Simulation summary

According to r²SCAN, amorphous W59Cu29Al12 (remark: a learned potential made the glass; some cells are partly ordered; not converged) has a 300 K thermopower of -0.4 μV/K.

According to r²SCAN, amorphous Zr54Ti24Ni22 (remark: a learned potential made the glass; not converged) has a 300 K thermopower of 1.5 μV/K.

At the r²SCAN level, a-W49Ni30N21 (at.%) (remark: a learned potential made the glass; not converged) shows a 300 K thermopower of -0.4 μV/K.

According to r²SCAN, Ta50Y50 amorphous alloy (remark: a learned potential made the glass; not converged) has a 300 K thermopower of 2.5 μV/K.

At the r²SCAN level, Mo64Nb36 amorphous alloy (at.%) (remark: a learned potential made the glass; not converged) shows a 300 K thermopower of 0.9 μV/K.